According to r²SCAN+rVV10, Sb2Se in C2/m has a field gradient Vzz (Se) of 15.2 ×10²¹ V/m² and a field gradient's asymmetry (Se) of 0.23.
According to r²SCAN+rVV10, Li2MgGeSe4 in I-42m has a density of 3.74 g/cm³, an energy above competing phases of 9 meV/atom and a cohesive energy of 3.52 eV/atom. Experiment gives Li2MgGeSe4 (orthorhombic) a density of 3.686 g/cm³ (single crystal, 153 K, calculated from X-ray cell).
At the r²SCAN+U level, Ga4 Mn1 O8 in C2/m shows a bulk modulus of 167 GPa.
According to HSE06, NaLi2Sb in Fm-3m has a theoretical smallest direct gap of 2.443 eV.
At the r²SCAN+SOC level, CB electrons in Ge2 Sb2 Se5 in P$\bar{3}$m1 (remark: The undoped crystal's own electrons and holes change the coefficient by 10 μV/K or more up to 10¹⁹ per cm³ at 600 K and up to 10¹⁹ at 900 K, and the second set's often at heavier doping and lower temperature too. Those values, of which some even have their sign reversed, hang on the gap, and on giving electrons and holes the same relaxation time. r2SCAN usually makes a gap too narrow. HSE06 gives these bands a gap of 0.38 eV) shows a Seebeck coefficient at 900 K (doping 1e+18 per cm³) of 29 μV/K, a Seebeck coefficient at 900 K (doping 1e+19 per cm³) of -151 μV/K and a Seebeck coefficient at 900 K (doping 1e+20 per cm³) of -216 μV/K.
At the r²SCAN+rVV10 level, Rb2ThCl4F2 in C2/m shows an electrons per atom (filled shells, Rb 4p) of 6.0, a band centre from the valence band top (filled shells, Rb 4p) of -8.24 eV, an electrons per atom (filled shells, Th 6d) of 1.4, a band centre from the valence band top (filled shells, Th 6d) of -2.27 eV, an electrons per atom (filled shells, Th 5f) of 0.6 and a band centre from the valence band top (filled shells, Th 5f) of -1.61 eV.
At the r2SCAN level, Sn1 Tb1 Zn1 in P6$_3$/mmc shows a bulk modulus of 71 GPa.
According to r2SCAN, Hg2 In1 Li8 in R$\bar{3}$m has a permittivity at 633 nm (ε1) of -13 and a permittivity at 633 nm (ε2) of 3.7.
According to r²SCAN+rVV10, a-Si$_{0.63}$B$_{0.3}$P$_{0.07}$O$_x$ (remark: a learned potential made the glass) has a density of 2.220 g/cm³, a Young's modulus of 51.664 GPa, a mean coordination of the cations of 3.705, a mean bond length of 1.554 Å and a formation energy of -2.788 eV/atom.
According to r2SCAN, Rb2AcTa2O7 in I4/mmm has a daylight through a 10 nm film of 97 %, a width of hyperbolic range of 1.15 eV and a mean interband ε2 from 800 to 2500 nm of 0.92.
At the r²SCAN+U level, perovskite KCoF3 in Pm-3m shows a bulk over shear modulus of 2.08, a longitudinal sound speed of 5.93 km/s, a transverse sound speed of 3.21 km/s, a mean sound speed of 3.58 km/s, a Debye temperature of 449 K and a minimum lattice thermal conductivity of 1.2 W/(m K). Experiment gives it a longitudinal speed of sound of 5.752 km/s (cubic perovskite, 298 K, isotropic Hill average of measured single-crystal elastic constants, ultrasonic pulse), a transverse speed of sound of 3.105 km/s (perovskite, 298 K, Hill average of measured single-crystal constants, ultrasonic pulse) and a Debye temperature of 439 K (perovskite, 298 K, from elastic constants, Hill average of measured single-crystal constants, ultrasonic pulse).
According to r²SCAN+rVV10, PtHI in Ama2 has a quadrupole coupling size (I) of 902 MHz and a highest NQR line (I) of 263 MHz.